Calculated properties

At the HSE06 level, PtPd5Fe2 [I4/mmm] shows a density of states within about 0.4 eV of the Fermi level of 0.376 states/eV per atom, a spin polarisation near the Fermi level of -38.75 %, a shear modulus (Hill average) of 72.97 GPa, a Young's modulus (Hill average) of 194.2 GPa, a highest zone-centre vibration of the computed cell of 252.3 cm⁻¹ and a largest spin moment on one atom of 3.844 μB.
At the LDA level, CrNb3 [Fm-3m] shows a density of states within about 0.4 eV of the Fermi level of 1.326 states/eV per atom.
At the r2SCAN level, a Mn atom occupying a Fe lattice site (Mn_Fe) in ordered Hf0.5Zr0.5Fe2 [F-43m] (1 out of 16) shows a density of states within about 0.4 eV of the Fermi level of 0.510 states/eV per atom, a spin polarisation near the Fermi level of 2.13 %, a net spin moment of the cell of 28.84 μB and a largest spin moment on one atom of 2.841 μB.
At the HSE06 level, a Ga atom occupying a Sn lattice site (Ga_Sn) in Sn4AuPd [P4/mmm] (1 out of 16) shows a density of states within about 0.4 eV of the Fermi level of 0.349 states/eV per atom.
According to SCAN+rVV10, BaAlSb2O8 [P-3m1] has a density of states within about 0.4 eV of the Fermi level of 0.769 states/eV per atom.
According to r2SCAN+SOC, AlAu2 [Pnma] has a density of states within about 0.4 eV of the Fermi level of 0.199 states/eV per atom.
According to r2SCAN, Mn2HfAsP [I4mm] has a density of states within about 0.4 eV of the Fermi level of 0.730 states/eV per atom and an energy relative to the P4/mmm order of -7.125 meV/atom.
At the r2SCAN level, GaAl3Ni4Mn4Nb4 [P-43m] shows a density of states within about 0.4 eV of the Fermi level of 0.733 states/eV per atom and an energy of mixing from NbMnNiAl and NbMnNiGa in the F-43m structure of -0.197 meV/atom.
At the vdW-DF2 level, Al2CuCo2IrMn2 [P-4m2] (ordered P-4m2 structure with 100% unlike-atom pairs) shows a density of states within about 0.4 eV of the Fermi level of 0.591 states/eV per atom, a spin polarisation near the Fermi level of 20.99 % and a largest spin moment on one atom of 2.897 μB.
According to r2SCAN+rVV10+SOC, Mo2VO8 [P-3m1] has a density of states within about 0.4 eV of the Fermi level of 0.208 states/eV per atom, a largest spin moment on one atom of 0.905 μB and a largest orbital moment on one atom, in size of 0.036 μB.
At the r2SCAN level, WTa2Se4Te2 [P3m1] shows a density of states within about 0.4 eV of the Fermi level of 0.541 states/eV per atom.
At the r2SCAN level, TaMo2TiTe8 [P-6m2] shows a density of states within about 0.4 eV of the Fermi level of 0.357 states/eV per atom.
According to LDA, AlIn5N4Sb2 [P3m1] has a density of states within about 0.4 eV of the Fermi level of 0.240 states/eV per atom.
According to r2SCAN, Ga4PAsSb2 [R3m] has a density of states within about 0.4 eV of the Fermi level of 0.037 states/eV per atom.
At the mBEEF level, a neutral Nb interstitial (Nb_i) in NbTe5 [Cmcm] (36 atoms/cell) shows a density of states within about 0.4 eV of the Fermi level of 0.328 states/eV per atom.
According to BEEF-vdW, Si substituting for Sn in D019 Fe3Sn [P63/mmc] (25% Si) has a density of states within about 0.4 eV of the Fermi level of 0.718 states/eV per atom, a spin polarisation near the Fermi level of -26.66 %, a net spin moment of the cell of 27.6 μB and a largest spin moment on one atom of 2.390 μB.